DFT results

compound	symmetry	case	theory	remark	result
ordered YTaGe0.5Si0.5	P4mm, #99	-	DFT (r2SCAN)	-	zz component of the Ta electric-field-gradient tensor in its principal axis system 6.38 ×10²¹ V/m²; tantalum electric field gradient (EFG) asymmetry parameter 0.21; magnitude of e²qQ/h at the Ta site 489 MHz; highest-frequency Ta NQR line 104 MHz; zz component of the Ge electric-field-gradient tensor in its principal axis system 0.17 ×10²¹ V/m²; germanium electric field gradient (EFG) asymmetry parameter 0.00
InGaZnO4	P2/m	Al on Ga's site next to a vacancy of Zn, an ordered alloy	hybrid DFT (HSE06)	the host may rearrange around Al_Ga–v_Zn(+1); a lower state of Al_Ga–v_Zn(+1) may be missing; Al_Ga–v_Zn can rearrange into a lower defect	total magnetization for charge state q = +1 1 μ_B